Calculated properties

We ran r2SCAN, an upper bound on LiBe2BS4 (Pmn21) and found that its barrier to reversing the polarisation is 193.0 meV per atom.